Calculated properties

r2SCAN predicts that B10 Rh1 Y2(100) (Pbam) (B termination above B and Y) has a workfunction of 4.16 eV. r2SCAN+SOC predicts that Ir4 Mn1 (I4/m) has a mL(Mn) with spins along the c direction of 0.084 Bohr magnetons and a m_orb(Mn) for M ∥ [110] of 0.077 Bohr magnetons. r2SCAN+rVV10 predicts that K1 La1 Li1 Te4 (P4/nmm) has an unscreened Drude plasma frequency ħω_p of 4.62 eV, a lowest bare plasma energy over all polarisations of 0.06 eV, a lowest plasmon frequency of 2.23 eV, an above-plasmon transparency window width of 0.00 eV and an absorptance averaged over the solar spectrum in the opaque limit of 50 %. HSE06 predicts that the tetragonal ZnSiAs2(110)/tetragonal Si3Ge(112) [diamond structure (110)] interface (remark: not checked against measurements) has a valence band offset (ZnSiAs2 relative to Si3Ge) of -0.34 eV and a conduction band offset (ZnSiAs2 relative to Si3Ge) of 0.51 eV. r2SCAN predicts that Co1 K3 O2 (Pnma) has a formation enthalpy of -1.21 eV/atom. r2SCAN+rVV10 predicts that C12H26Cl2N6O12Pd (P-1) has a Cl-site Vzz of 0.50 ×10²¹ V/m², an EFG asymmetry parameter η at the Cl site of 0.90, a magnitude of CQ(Cl) of 0.980 MHz and a highest ν_NQR(Cl) of 0.552 MHz. HSE06 gives a random alloy of InP1−xSbx (x = 0.378) (F-43m) a theoretical band gap in the presence of spin-orbit coupling of 0.58 eV, a theoretical bandgap bowing coefficient b of 1.32 eV and an optical bowing coefficient including spin–orbit interaction of 1.41 eV. r2SCAN predicts that KHC3O2 (P2_1/c) has an electronic dielectric constant of 2.81, an ε_ion of 2.14, a refractive index (RI) of 1.68, a refractive index anisotropy (Δn) of 0.239, a reflectance R (hν < Eg) of 0.064 and an electronic part of the polarisability (αel) of 8.04 Å³ per formula unit. HSE06 gives Br8 Ge2 K1 Sc1 (P-1) a theoretical band gap Eg of 3.60 eV. r2SCAN predicts that C4 Hf5 N1 (Immm) has a K0 of 253 GPa. r2SCAN+rVV10 with HSE06 band edges predicts that a missing H atom in Na2CaP2S6·8H2O (C2/c) (site 8f at 0.14 0.5 0.8) has a (+/-) thermodynamic transition level above the valence band edge of 1.50 eV and a (+/-) thermodynamic transition level below the conduction band edge of 2.97 eV. HSE06 gives a Sr-on-Hf substitution paired with a N-on-O substitution in monoclinic HfO2 (P2_1/c) a (3+/2+) thermodynamic transition level above the valence band edge of 1.05 eV, a (3+/2+) thermodynamic transition level below the conduction band edge of 4.63 eV, a (-/3-) thermodynamic transition level above the valence band edge of 2.66 eV and a (-/3-) thermodynamic transition level below the conduction band edge of 3.02 eV. r2SCAN gives HfMn4B2 (Cmmm) a mean Hf Bader volume of 12.3 Å3, a mean Mn Bader volume of 11.5 Å3 and a mean B Bader volume of 10.9 Å3. r2SCAN+D4 gives Cs1 Ga1 H1 P1 (P3m1) (remark: without LO-TO splitting) an ω_max(Γ) of 1681 cm⁻¹. MACE-MPA-0 (machine-learned potential) predicts that Pt5 Sn2 (P4/mmm) has an atomic volume of 18.0 Å³/atom. r2SCAN with HSE06 band edges gives a missing Ru atom in P1 Ru1 S1 (P2_1/c) (in the growth that favours it most) (remark: further charges may be stable) a charge-state -3 formation energy (EF at the VB maximum) of 6.84 eV. r2SCAN+U predicts that Ac3 Co2 Li1 O9 (P-3m1) has a mean Li Bader volume of 2.7 Å3, a mean Co Bader volume of 6.5 Å3, a mean Ac Bader volume of 19.2 Å3 and a mean O Bader volume of 11.4 Å3. HSE06 predicts that S1 Si1 Te1 (P2_1/c) has a theoretical band gap Eg of 2.80 eV. r2SCAN with HSE06 band edges gives a Mg-on-Ho substitution in huntite-type HoAl3(BO3)4 (remark: further charges may be stable) a full width at half maximum of the emission band at 300 K for electron capture at charge 0 of 0.88 eV. r2SCAN predicts that Li3Ga2BTe2S4 (I-42d) has a magnetic moment per atom of 0.00 μB/atom. r2SCAN+rVV10 gives Se4 Te3 (C2/m) a formation enthalpy of 0.11 eV/atom. r2SCAN with HSE06 band edges predicts that an O-on-S substitution in In1 S1 (Pnnm) (in the growth that favours it most) has a charge-state +2 formation energy (EF at the VB maximum) of 1.15 eV, a charge-state 0 formation energy (EF at the VB maximum) of 0.49 eV and a charge-state -2 formation energy (EF at the VB maximum) of 5.31 eV. PBEsol+D3(BJ) predicts that Ca2 Hg1 O3 (P-3m1) has a formation enthalpy of -2.43 eV/atom. r2SCAN+SOC predicts that electrons in α-Ga4GeO8 has an absolute Seebeck coefficient S(T = 900 K) at doping level N = 1e+18 cm⁻³ of -477 μV K⁻¹, an absolute Seebeck coefficient S(T = 900 K) at doping level N = 1e+19 cm⁻³ of -282 μV K⁻¹ and an absolute Seebeck coefficient S(T = 900 K) at doping level N = 1e+20 cm⁻³ of -114 μV K⁻¹. r2SCAN predicts that ordered MnS0.25Te0.75 (R3m) (remark: not the ground state) has a D_calc of 4.436 g/cm3, an average nearest-neighbor distance ⟨dNN⟩ of 2.633 Å, a lattice parameter a of 4.367 Å, a lattice parameter c of 43.15 Å and a Mn-site bond length averaged over the 4 nearest neighbours of 2.688 Å. r2SCAN+U+rVV10 predicts that Br8 In1 Mn2 Tl1 (C2/m) has an electron effective mass along the b axis of 1.1 m₀ and an electron effective mass along a of 2.6 m₀. HSE06 predicts that Cu3 S4 Ti1 (P-43m) has a theoretical Eg (one spin channel) of 2.11 eV. r2SCAN+rVV10 predicts that Cl6 Tl4 Zn1 (Cc) has an energy above hull (E_hull) of 40 meV per atom, a cohesive energy of 2.98 eV/atom, a D_calc of 5.78 g/cm3 and a ΔHf (incl. SOC) of -1.194 eV/atom. r2SCAN+rVV10 predicts that Eu3As2S8 (R-3c) has an electron band mass of 2.00 m₀. HSE06 predicts that Ba1 Ca1 Zn1(100) (I4mm) (13.5 Å film) has a theoretical band gap Eg of 0.00 eV. r2SCAN+rVV10 gives H1 K4 P1 (C2/c) a number of electrons in occupied 3p states per K atom of 6.0, an occupied K 3p band center relative to the valence band maximum of -14.80 eV, a number of electrons in occupied 3p states per P atom of 4.7, an occupied P 3p band center relative to the valence band maximum of -0.37 eV, a number of electrons in occupied 1s states per H atom of 1.6 and an occupied H 1s band center relative to the valence band maximum of -2.58 eV. HSE06 gives Ce2ONS (P3m1) a theoretical min. direct gap of 1.00 eV.